First-principles data

- Ca2Ge [Fm-3m], Ca vacancy: r²SCAN with HSE06 band edges (remark: further charges may be stable) number of unpaired electrons per defect of charge +3 1, number of unpaired electrons per defect of charge +2 0.00, number of unpaired electrons per defect of charge -1 1, number of unpaired electrons per defect of charge -2 0.00